First-principles data

r²SCAN run on AsInPd5 (P4/mmm, no. 123) finished: volume of the unit cell = 113.1 Å³, number of formula units Z = 1, volume per atom = 16.16 Å³
MACE-MPA-0 (machine-learned potential) run on Al2CuIr (Fm-3m, no. 225) finished: cell volume V = 214.8 Å³, number of atoms in the cell = 16, volume per atom = 13.43 Å³
r²SCAN run on Ca2Ru4B2Sn3Si (I4mm) finished: volume of the unit cell = 422.7 Å³, number of formula units Z = 2
PET-OMat-S (machine-learned potential) run on Sc3AlN4 (Cmmm) finished: unit-cell volume = 173.3 Å³, number of atoms in the cell = 16
rigid-ion Morse (force field) run on SnSiO4 (R-3m) finished: unit cell volume (hexagonal axes) = 802.1 Å³, number of formula units Z = 6
B3LYP run on H2Li2OS (Pmn2_1, no. 31) finished: conventional cell volume (Z = 2) = 137.7 Å³, volume per atom = 11.47 Å³
r²SCAN run on Co2Hg2O7 (Fd-3m, no. 227) finished: cell volume V (Z = 8) = 943.4 Å³, volume per atom = 10.72 Å³
r2SCAN+SOC run on ThRhAs (F-43m) finished: unit cell volume = 273.9 Å³, number of atoms in the cell = 12, volume per atom = 22.82 Å³
r²SCAN run on O6PrSbSr2 (P2_1/c, no. 14) finished: cell volume V = 299.2 Å³, number of atoms in the cell = 20
r²SCAN run on Ba6Cl2O12Ru3 (P-3m1, no. 164) finished: unit cell volume (23 atoms) = 443.0 Å³
HSE06 run on Ni2PdRuSi2 (P4mm, no. 99) finished: unit-cell volume (Z = 1) = 72.61 Å³, volume per atom = 12.10 Å³
TM run on AlPt2Ti3 (P4/mmm, no. 123) finished: cell volume = 92.15 Å³, number of atoms in the cell = 6